At the r2SCAN level, Sn2AgCa2 (P4/mbm, no. 127) shows a shortest Ag–Sn bond length of 2.90 Å and a shortest Ca–Sn bond length of 3.18 Å.

According to rVV10, Zr2SnS2Se4 (P3m1) has a B0 of 36 GPa.

According to r²SCAN+rVV10 with HSE06 band edges, a bilayer with PtSTe on top of MoSTe (remark: this method failed a lab check: barrier for holes) has a valence band lineup (MoSTe measured from PtSTe) of 0.118 eV.

According to r2SCAN, a Zr2N(2 2 1) slab (P42/mnm, no. 136) has a vacuum work function of 3.1 eV.

According to HSE06, an YP3O9(1 0 0) slab (P21/m, no. 11) (outermost layer O, subsurface 5 O, from the bulk band edges) has a CBM depth below vacuum of 1.6 eV.

At the r2SCAN level, PtPd3Ni2 (C2/m, no. 12) shows an elastic stiffness C11 of 255 GPa, an elastic stiffness C12 of 148 GPa, an elastic stiffness C13 of 169 GPa, an elastic stiffness C22 of 246 GPa, an elastic stiffness C23 of 162 GPa and an elastic stiffness C33 of 245 GPa.

According to r2SCAN, GaRhU (P-62m, no. 189) has a mean atomic volume of 19 Å³/atom.

According to r²SCAN+rVV10, Cs2CuI2Cl4 (I4/mmm) has an electron occupation of the 3p subshell per chlorine atom of 5.6 and a centre of gravity of the occupied Cl 3p states with respect to the top of the valence band of -2.19 eV.

According to r2SCAN, InPt2Gd (P63/mmc, no. 194) has a shear modulus of elasticity of 41.7 GPa, a Young modulus of 113 GPa, a Poisson coefficient of 0.36, a mass per unit volume of 13.4 g cm⁻³, a bulk modulus of elasticity of 130 GPa and a universal anisotropy of 0.14.

According to r2SCAN, Pt3NiY2Ge4 (P-4m2, no. 115) has a shear modulus of elasticity of 27.5 GPa, a Young modulus of 77.3 GPa, a Poisson coefficient of 0.41, a mass per unit volume of 10.3 g cm⁻³, a bulk modulus of elasticity of 138 GPa and a universal anisotropy of 1.9.

At the r2SCAN level, the 119Sn Mössbauer spectrum of Ag5InSn (C2/c) shows a Sn Mössbauer isomer shift with respect to CaSnO3 or SnO2 of 2.21 mm/s, a ΔEQ(Sn) of -1.10 mm/s, an electric field gradient Vzz at Sn of 13.1 ×10²¹ V/m² and a η of the EFG at Sn of 0.28.

According to r2SCAN, RuTiP (P-62m, no. 189) has an unscreened free-carrier plasma energy ħω_p of 2.67 eV, a smallest principal Drude plasma energy ħω_p of 1.93 eV, a first (lowest) plasmon energy of 22.39 eV, a total solar absorptance of an opaque surface of 45 %, a T_lum (film thickness 10 nm) of 16 % and a hyperbolic bandwidth of 0.00 eV.

At the r²SCAN+rVV10 level, Ti2TeSe6 (C2/m, no. 12) shows an ionisation energy of the monolayer of 5.58 eV, a 1L electron affinity of 5.23 eV, a monolayer thickness excluding van der Waals radii of 3.15 Å, a strain ε of the layer when freed from the bulk of 0.0 %, an interlayer spacing in the crystal of 6.22 Å and a shortest interatomic distance between layers of 3.50 Å.

According to r²SCAN with HSE06 band edges, O vacancy in SnNb2O6 (C2/c) (site 8f at 0.07 0.08 0.59) (remark: further charges may be stable) has an emission bandwidth at 300 K for hole capture by a center of charge 0 of 0.43 eV.

According to revPBE0, Pb4HgS5 (R-3m) has a mean atomic volume of 26 Å³/atom.

At the r²SCAN+rVV10 level, PuAgBa2S5 (Cmc21, no. 36) shows an Ag 4d projected DOS at the Fermi level (states/eV per Ag atom) of 0.56, a Ba 5d projected DOS at the Fermi level (states/eV per Ba atom) of 0.055, a Pu 6d projected DOS at the Fermi level (states/eV per Pu atom) of 0.093, a Pu 5f projected DOS at the Fermi level (states/eV per Pu atom) of 1.05 and a S 3p projected DOS at the Fermi level (states/eV per S atom) of 0.55.

According to HSE06+SOC, Au2BaSiS4 (I222, no. 23) has a Seebeck tensor component Saa at 900 K without doping of -618 uV/K, an intrinsic Sbb(900 K) of 185 uV/K and an undoped thermopower at 900 K with ∇T along c of -70 uV/K.

According to r2SCAN, substitutional Hf on the Ta site (Hf_{Ta}) in TaYGe (I4/mmm, no. 139) (substitution level 1/10) has a length of lattice vector a of 4.028 Å, a lattice parameter c of 15.73 Å, a mean dopant-site bond length (CN = 8) of 2.887 Å and a ΔV/V (per-atom volumes) of 0.740 %.

At the r²SCAN+rVV10 level, Sn4PdP2 (P2/m, no. 10) shows an unscreened free-carrier plasma energy ħω_p of 3.38 eV, a smallest principal Drude plasma energy ħω_p of 2.54 eV, a first (lowest) plasmon energy of 14.89 eV, a total solar absorptance of an opaque surface of 53 %, a T_lum (film thickness 10 nm) of 23 % and a hyperbolic bandwidth of 0.00 eV.

According to r2SCAN, Cd4HgS4Te (Imm2) (+1% biaxial strain in the (001) plane) has a softest optical mode frequency at q = 0 (negative if unstable) of 28.22 cm-1.

At the r2SCAN level, the (001) surface of CsPt3O6 (Cmcm) shows an E_vac − E_VBM of 1.6 eV.

At the rev-vdW-DF2 level, SnReSe4 (P2/m) shows a calculated energy band gap of 0.0 eV.

According to r²SCAN+rVV10, SiTeS (P21/c, no. 14) has a mean atomic volume of 28 Å³/atom.

At the r2SCAN level, an AlGa3As2Sb2(0 1 0) slab (Cm, no. 8) (8.4 Å thick layer) shows an E_vac − E_VBM of 5.1 eV.